Computed values

| crystal | symmetry | system | functional | remark | result | measured |
|---|---|---|---|---|---|---|
| Ca2Pd4Ge3Bi | P-4m2 | - | r²SCAN | - | energy above the convex hull 87 meV/atom; E<sub>coh</sub> per atom 4.08 eV atom⁻¹; DOS at E<sub>F</sub> 0.41 per eV per atom; bare Sommerfeld coefficient 9.7 mJ/(mol K²); theoretical density 7.65 g/cm3; formation enthalpy with spin-orbit coupling -0.617 eV atom⁻¹ | - |
| titanium chromium boride TiCrB<sub>4</sub> | #191 | - | PBEsol+DMFT | - | coefficient of the T-linear term in the electronic heat capacity 10.632 mJ/(mol K²) | - |
| lithium iridium oxide Li<sub>5</sub>IrO<sub>6</sub> | #12 | - | r²SCAN | - | energy above the convex hull 0.0 meV/atom; E<sub>coh</sub> per atom 4.34 eV atom⁻¹; DOS at E<sub>F</sub> 0.32 per eV per atom; bare Sommerfeld coefficient 9.0 mJ/(mol K²); theoretical density 5.24 g/cm3; formation enthalpy with spin-orbit coupling -1.676 eV atom⁻¹ | - |
| Na<sub>6</sub>O<sub>9</sub>S<sub>2</sub> | #225 | - | r²SCAN | - | constant-volume heat capacity at 50 K 58 J/(mol K); constant-volume heat capacity at 100 K 158 J/(mol K); constant-volume heat capacity at 200 K 260 J/(mol K); constant-volume heat capacity at 298 K 311 J/(mol K); constant-volume heat capacity at 600 K 379 J/(mol K); constant-volume heat capacity at 1000 K 405 J/(mol K) | - |
| FePd<sub>4</sub>Cu<sub>3</sub> intermetallic | #123 | - | r²SCAN | - | energy above the convex hull 0.0 meV/atom; E<sub>coh</sub> per atom 4.26 eV atom⁻¹; DOS at E<sub>F</sub> 0.27 per eV per atom; bare Sommerfeld coefficient 5.04 mJ/(mol K²); theoretical density 10.44 g/cm3 | - |
| rubidium lithium cadmium fluoride Rb<sub>3</sub>LiCd<sub>2</sub>F<sub>9</sub> | #164 | - | r²SCAN | - | energy above the convex hull 9 meV/atom; E<sub>coh</sub> per atom 3.55 eV atom⁻¹; DOS at E<sub>F</sub> 0.19 per eV per atom; bare Sommerfeld coefficient 6.8 mJ/(mol K²); theoretical density 4.70 g/cm3 | - |
| MnPt<sub>6</sub>Zn<sub>5</sub> intermetallic | #65 | - | r²SCAN | - | energy above the convex hull 7 meV/atom; E<sub>coh</sub> per atom 4.37 eV atom⁻¹; DOS at E<sub>F</sub> 0.24 per eV per atom; bare Sommerfeld coefficient 6.7 mJ/(mol K²); theoretical density 15.05 g/cm3; formation enthalpy with spin-orbit coupling -0.616 eV atom⁻¹ | - |
| calcium magnesium bismuth antimonide Ca<sub>2</sub>MgBiSb | #36 | - | r2SCAN+rVV10 | - | constant-volume heat capacity at 50 K 50.0 J/(mol K); constant-volume heat capacity at 100 K 89.0 J/(mol K); constant-volume heat capacity at 200 K 113.0 J/(mol K); constant-volume heat capacity at 298 K 119.0 J/(mol K); constant-volume heat capacity at 600 K 123.5 J/(mol K); constant-volume heat capacity at 1000 K 124.0 J/(mol K) | - |
| MoPd<sub>8</sub>Pt<sub>2</sub> intermetallic | #2 | - | r²SCAN | - | energy above the convex hull 25 meV/atom; E<sub>coh</sub> per atom 4.62 eV atom⁻¹; DOS at E<sub>F</sub> 0.83 per eV per atom; bare Sommerfeld coefficient 21.4 mJ/(mol K²); theoretical density 13.52 g/cm3; formation enthalpy with spin-orbit coupling -0.089 eV atom⁻¹ | - |
| K2Te3 | Pnma | - | r2SCAN+rVV10 | - | phonon contribution to the entropy (T = 50 K) 52.5 J/(mol K); phonon contribution to the entropy (T = 100 K) 117.0 J/(mol K); phonon contribution to the entropy (T = 200 K) 196.5 J/(mol K); phonon contribution to the entropy (T = 298 K) 244.5 J/(mol K); phonon contribution to the entropy (T = 600 K) 331.0 J/(mol K); phonon contribution to the entropy (T = 1000 K) 394.5 J/(mol K) | - |
| Ti2Mn3Ru | P63/mmc | - | r²SCAN | - | E<sub>coh</sub> per atom 4.45 eV atom⁻¹; DOS at E<sub>F</sub> 0.52 per eV per atom; bare Sommerfeld coefficient 7.38 mJ/(mol K²); theoretical density 7.08 g/cm3 | - |
| Sr<sub>3</sub>La<sub>3</sub>Au<sub>4</sub> intermetallic | #38 | - | r²SCAN | - | energy above the convex hull 54 meV/atom; E<sub>coh</sub> per atom 3.75 eV atom⁻¹; DOS at E<sub>F</sub> 0.76 per eV per atom; bare Sommerfeld coefficient 17.9 mJ/(mol K²); theoretical density 7.90 g/cm3; formation enthalpy with spin-orbit coupling -0.687 eV atom⁻¹ | - |
| MoAs2 | C2/m | - | PET-OMAD-S (machine-learned potential) | - | lowest Γ-point phonon frequency excluding acoustic modes (imaginary reported as negative) 138.9 cm⁻¹; linear CTE α<sub>avg</sub> (300 K) 9.369 ppm/K; average Grüneisen parameter at 300 K 1.717; heat capacity at constant pressure (300 K) 70.50 J/(mol K); standard entropy at 298.15 K 88.05 J/(mol K) | - |
| amorphous Si94La6 oxynitride with 35% N | - | - | r2SCAN+rVV10 | a learned potential made the glass | S<sub>vib</sub>(300 K) 1.55 k_B per atom; zero-point energy 105 meV/atom | - |
| Ru<sub>3</sub>Ga<sub>2</sub>Al intermetallic | #65 | - | r²SCAN | - | energy above the convex hull 0.0 meV/atom; E<sub>coh</sub> per atom 5.15 eV atom⁻¹; DOS at E<sub>F</sub> 0.84 per eV per atom; bare Sommerfeld coefficient 11.88 mJ/(mol K²); theoretical density 9.70 g/cm3 | - |
| Fe | #225 | at 5 GPa | DFT-LDA | doubtful | linear CTE α<sub>avg</sub> (300 K) 7.828 ppm/K; average Grüneisen parameter at 300 K 2.092; heat capacity at constant pressure (300 K) 23.88 J/(mol K); standard entropy at 298.15 K 25.02 J/(mol K) | Fe (Im-3m) at ambient pressure: Grüneisen parameter 1.68 (298 K, thermal expansion), heat capacity 25 J/(mol K), standard entropy 27.2 J/(mol K) (from free-energy function at 298.15 K); Fe (bcc, Im-3m) at ambient pressure: linear thermal expansion coefficient 12.3 10⁻⁶/K (293 to 473 K) |
| Sc<sub>3</sub>RuGa<sub>2</sub>Zn<sub>3</sub> intermetallic | #189 | - | PBEsol+DMFT | - | coefficient of the T-linear term in the electronic heat capacity 20.475 mJ/(mol K²) | - |
| barium nickel zinc hydride BaNiZnH<sub>6</sub> | #187 | - | PBEsol+DMFT | - | coefficient of the T-linear term in the electronic heat capacity 2.052 mJ/(mol K²) | - |
| ZrCo4Ga | F-43m | - | r²SCAN | - | energy above the convex hull 91 meV/atom; E<sub>coh</sub> per atom 4.77 eV atom⁻¹; DOS at E<sub>F</sub> 1.41 per eV per atom; bare Sommerfeld coefficient 19.92 mJ/(mol K²); theoretical density 8.35 g/cm3 | - |
| TiPdZn | P63/mmc | - | r²SCAN | - | energy above the convex hull 0.0 meV/atom; E<sub>coh</sub> per atom 3.94 eV atom⁻¹; DOS at E<sub>F</sub> 0.46 per eV per atom; bare Sommerfeld coefficient 3.27 mJ/(mol K²); theoretical density 8.25 g/cm3 | - |
| zirconium platinum aluminum silicide Zr<sub>3</sub>PtAl<sub>3</sub>Si<sub>2</sub> | #189 | - | r²SCAN | - | energy above the convex hull 87 meV/atom; E<sub>coh</sub> per atom 5.62 eV atom⁻¹; DOS at E<sub>F</sub> 0.62 per eV per atom; bare Sommerfeld coefficient 13.23 mJ/(mol K²); theoretical density 6.55 g/cm3; formation enthalpy with spin-orbit coupling -0.851 eV atom⁻¹ | - |
| barium ruthenium arsenide BaRuAs | #129 | - | PBEsol+DMFT | - | coefficient of the T-linear term in the electronic heat capacity 5.790 mJ/(mol K²) | - |
| ScPd2Ga | P63/mmc | - | PBEsol+DMFT | - | coefficient of the T-linear term in the electronic heat capacity 6.328 mJ/(mol K²) | - |
| Ni<sub>6</sub>RhIr intermetallic | #187 | - | r²SCAN | - | energy above the convex hull 35 meV/atom; E<sub>coh</sub> per atom 5.03 eV atom⁻¹; DOS at E<sub>F</sub> 1.36 per eV per atom; bare Sommerfeld coefficient 25.60 mJ/(mol K²); theoretical density 11.62 g/cm3; formation enthalpy with spin-orbit coupling 0.025 eV atom⁻¹ | - |